Calculated properties

DFT (r2SCAN) run on monoclinic Ca3SiO4Cl2 [P21/c] finished: largest ωLO among the polar modes = 1012 cm-1
DFT (r2SCAN) run on tetragonal FeAl [P4/mmm], one aluminum and one iron atom with their lattice sites swapped, charge: 0 finished: close anti-site pair energy = 1.08 eV
DFT (r2SCAN) run on monoclinic Pd4CuSb [C2/m] finished: maximum ρλ over the transport axes = 16.5 ×10⁻¹⁶ Ω m²
PET-MAD-S 1.6 (machine-learned potential) run on rhombohedral InGa2AlSb4 [R3m] finished: frequency of the lowest Γ-point optical mode (negative values denote imaginary frequencies) = 34.32 cm-1
DFT (r2SCAN) run on orthorhombic GaTeCl [Pnma] finished: electronic dielectric permittivity εel (r2SCAN meta-GGA) = 5.28
r2SCAN+rVV10 run on amorphous Si0.66N0.34:H (6 at.% H, 2.383 g/cc) (remark: a learned potential made the glass; this method failed its lab check; its conductivities tend to be low) finished: κAF(600 K) = 0.917 W m-1 K-1
DFT (r2SCAN) run on rhombohedral Ca2La2Pd3 [R-3m] finished: width of the energy range where the principal components of Re ε differ in sign = 0.00 eV, mean imaginary part of the interband dielectric function from 800 to 2500 nm = 32
r2SCAN+U and HSE06 run on La2ScTiO6 [P21/c] finished: wavenumber ν̃ of the most intense IR line = 317 cm-1, intensity of the strongest infrared line = 1511 km/mol, infrared intensity sum = 11035 km/mol, largest ωLO among the polar modes = 676 cm-1
DFT (r2SCAN) run on tetragonal YRhGa5 [P4/mmm] finished: maximum ρλ over the transport axes = 22.3 ×10⁻¹⁶ Ω m²
DFT (r2SCAN) run on FeCo6 [R-3m] finished: plasma frequency = 7.32 eV, root-mean-square Fermi velocity = 4.96 ×10⁵ m/s, bulk resistivity × electron mean free path = 6.18 ×10⁻¹⁶ Ω m², smallest intraband plasma frequency = 7.05 eV, max. plasma freq. = 7.45 eV, resistivity–mean free path product along the best axis = 5.93 ×10⁻¹⁶ Ω m²
DFT (r2SCAN) run on IrAuZn2 [P4/mmm] finished: volume-normalized absorption cross section of a small nanosphere in water (400–700 nm) = 15 μm²/μm³, volume-normalized absorption cross section of a small nanosphere in water (700–1350 nm) = 6.8 μm²/μm³
DFT (r2SCAN) run on rhombohedral KBa3NbO6 [R-3c] finished: E(VB) − E(VB−1) = 0.00 eV